DFT results

Calculations on hexagonal CuRbTe (space group P-6m2) with r2SCAN+rVV10 yield a 4p-projected electron count per Rb site in the occupied bands of 6.0, a centre of gravity of the occupied Rb 4p states with respect to the top of the valence band of -12.20 eV, a 3d-projected electron count per Cu site in the occupied bands of 9.9, a centre of gravity of the occupied Cu 3d states with respect to the top of the valence band of -2.49 eV, a 5s-projected electron count per Te site in the occupied bands of 1.8 and a centre of gravity of the occupied Te 5s states with respect to the top of the valence band of -11.48 eV. With r2SCAN, we obtain for hexagonal InTi6Si (space group P-6m2) a 3d-projected electron count per Ti site in the occupied bands of 2.9, a Ti 3d-band center vs. E_F (occupied states) of -1.37 eV, a 5s-projected electron count per In site in the occupied bands of 1.2, an In 5s-band center vs. E_F (occupied states) of -6.69 eV, a 5p-projected electron count per In site in the occupied bands of 2.8 and an In 5p-band center vs. E_F (occupied states) of -2.70 eV. With r2SCAN, we obtain for orthorhombic Ir2RuSc3Ge3 (space group Amm2) a 4s-projected electron count per Ge site in the occupied bands of 1.4, a Ge 4s-band center vs. E_F (occupied states) of -9.48 eV, a 4p-projected electron count per Ge site in the occupied bands of 3.1 and a Ge 4p-band center vs. E_F (occupied states) of -3.47 eV. With r2SCAN+rVV10, we obtain for In3Sb (space group P63/mmc) a 5s-projected electron count per In site in the occupied bands of 1.4, an In 5s-band center vs. E_F (occupied states) of -4.32 eV, a 5p-projected electron count per In site in the occupied bands of 1.6, an In 5p-band center vs. E_F (occupied states) of -4.11 eV, a 5s-projected electron count per Sb site in the occupied bands of 1.7 and a Sb 5s-band center vs. E_F (occupied states) of -8.67 eV. Calculations on orthorhombic MnCuS2 (space group Pmma) with r2SCAN yield a 3d-projected electron count per Cu site in the occupied bands of 9.6, a Cu 3d-band center vs. E_F (occupied states) of -2.44 eV, a 3d-projected electron count per Mn site in the occupied bands of 5.2, a Mn 3d-band center vs. E_F (occupied states) of -3.58 eV, a 3p-projected electron count per S site in the occupied bands of 4.9 and a S 3p-band center vs. E_F (occupied states) of -3.83 eV. Calculations on CaPd5P (space group P4/mmm) with r2SCAN yield a 4d-projected electron count per Pd site in the occupied bands of 9.3, a Pd 4d-band center vs. E_F (occupied states) of -2.95 eV, a 3p-projected electron count per P site in the occupied bands of 3.5 and a P 3p-band center vs. E_F (occupied states) of -5.32 eV. Calculations on monoclinic InRh2Mg8 (space group C2/m) with r2SCAN yield a 4d-projected electron count per Rh site in the occupied bands of 9.1, a Rh 4d-band center vs. E_F (occupied states) of -2.09 eV, a 5s-projected electron count per In site in the occupied bands of 1.7, an In 5s-band center vs. E_F (occupied states) of -5.55 eV, a 5p-projected electron count per In site in the occupied bands of 3.7 and an In 5p-band center vs. E_F (occupied states) of -2.18 eV. With r2SCAN, we obtain for rhombohedral Ti5Al2N3 (space group R-3m) a 3p-projected electron count per Al site in the occupied bands of 2.3, an Al 3p-band center vs. E_F (occupied states) of -2.93 eV, a 3d-projected electron count per Ti site in the occupied bands of 2.7, a Ti 3d-band center vs. E_F (occupied states) of -2.72 eV, a 2p-projected electron count per N site in the occupied bands of 4.1 and a N 2p-band center vs. E_F (occupied states) of -5.54 eV. Calculations on Pr3SiN3Se2 (space group R-3) with r2SCAN yield a 5d-projected electron count per Pr site in the occupied bands of 1.6, a centre of gravity of the occupied Pr 5d states with respect to the top of the valence band of -2.03 eV, a 3p-projected electron count per Si site in the occupied bands of 1.0, a centre of gravity of the occupied Si 3p states with respect to the top of the valence band of -3.70 eV, a 2p-projected electron count per N site in the occupied bands of 4.3 and a centre of gravity of the occupied N 2p states with respect to the top of the valence band of -1.83 eV. Calculations on LaMnN2 (space group Pmmn) with r2SCAN yield a 2p-projected electron count per N site in the occupied bands of 4.1 and a centre of gravity of the occupied N 2p states with respect to the top of the valence band of -2.88 eV. Calculations on orthorhombic NpK5F9 (space group Cmc21) with r2SCAN+U yield a 3p-projected electron count per K site in the occupied bands of 6.0, a centre of gravity of the occupied K 3p states with respect to the top of the valence band of -11.59 eV, a 6d-projected electron count per Np site in the occupied bands of 1.2, a centre of gravity of the occupied Np 6d states with respect to the top of the valence band of -4.16 eV, a 5f-projected electron count per Np site in the occupied bands of 3.6 and a centre of gravity of the occupied Np 5f states with respect to the top of the valence band of -0.86 eV. Calculations on monoclinic C10H8Br2N2Pb (space group C2/c) with r2SCAN+rVV10 yield a 2p-projected electron count per N site in the occupied bands of 3.5, a centre of gravity of the occupied N 2p states with respect to the top of the valence band of -4.68 eV, a 1s-projected electron count per H site in the occupied bands of 0.7, a centre of gravity of the occupied H 1s states with respect to the top of the valence band of -6.20 eV, a 6s-projected electron count per Pb site in the occupied bands of 1.9 and a centre of gravity of the occupied Pb 6s states with respect to the top of the valence band of -5.94 eV.